DFT results

| Crystal | Symmetry | System | Method | net spin moment [μB/atom] |
|---|---|---|---|---|
| LaAuCN$_{2}$ | P2$_{1}$/m | - | r2SCAN meta-GGA | 0.00 |
| CaLaO(BO$_{3}$) | Pnma | - | r2SCAN meta-GGA | 0.00 |
| VO(OH)$_{2}$ | Cmcm | - | r2SCAN+D4 | 0.00 |
| Ca2MnSbO6 | P-1 | - | r2SCAN meta-GGA | 0.00 |
| Fr$_{4}$SnPo$_{2}$Se | Cm | - | r2SCAN+rVV10 | 0.00 |
| Tl$_{2}$SrTe$_{2}$ | R-3m | - | r2SCAN+rVV10 | 0.00 |
| ThZrF$_{8}$ | P-42m | - | r2SCAN meta-GGA | 0.00 |
| YCo$_{2}$B$_{2}$N | I4/mmm | - | r2SCAN meta-GGA | 0.00 |
| K2CO3 | P21/c | - | r2SCAN meta-GGA | 0.00 |
| K$_{4}$OBr$_{2}$ | C2/m | - | r2SCAN+rVV10 | 0.00 |
| Li3Ti5Al8 | P4/mmm | - | r2SCAN meta-GGA | 0.00 |
| RuRhSb$_{2}$ | P2$_{1}$/m | - | r2SCAN meta-GGA | 0.00 |
| Ba$_{2}$HgMoO$_{6}$ | Fm-3m | - | HSE06 hybrid DFT | 0.00 |
| Rb$_{2}$CaHf$_{11}$N$_{16}$ | P2$_{1}$/c | - | r2SCAN meta-GGA | 0.00 |
| NpPtGa5 | P4/mmm | - | r2SCAN meta-GGA | 0.00 |
| Ta$_{4}$SiH$_{5}$ | P4/nmm | - | r2SCAN meta-GGA | 0.00 |
| ScVRu$_{2}$ | Fm-3m | - | r2SCAN meta-GGA | 0.00 |
| SrBi$_{2}$Po$_{4}$ | R-3m | - | r2SCAN+rVV10 | 0.00 |
| ScFe$_{6}$Ge$_{4}$ | R-3m | - | r2SCAN meta-GGA | 0.00 |
| TlB$_{6}$ | Pm-3m | - | r2SCAN meta-GGA | 0.00 |
| ScSbTe | P4/nmm | - | r2SCAN+rVV10 | 0.00 |
| Ca2ReTcO6 | P21 | - | r2SCAN meta-GGA | 0.00 |
| ReTcB4 | P-6m2 | - | r2SCAN meta-GGA | 0.00 |
| NiV3S6 | C2/c | - | r2SCAN meta-GGA | 0.30 |
| Cs$_{3}$KO$_{2}$ | R-3m | - | HSE06 hybrid DFT | 0.00 |
| Ti$_{3}$BPb | Pm-3m | on the lattice of Sc3BPb | GGA-PBEsol | 0.00 |
| NaLuTi$_{2}$O$_{6}$ | R3 | - | HSE06 hybrid DFT | 0.00 |
| CsAgBr$_{3}$ | Cmc2$_{1}$ | - | r2SCAN meta-GGA | 0.00 |
| Li$_{3}$OsO$_{4}$ | C2/c | - | r2SCAN meta-GGA | 0.00 |
| CsK$_{4}$SbTe | P4/mmm | - | r2SCAN+rVV10 | 0.00 |
| Cs4Ag2Te3 | Cmcm | - | r2SCAN meta-GGA | 0.00 |
| Li$_{2}$CuTaSe$_{4}$ | P-42m | - | HSE06 hybrid DFT | 0.00 |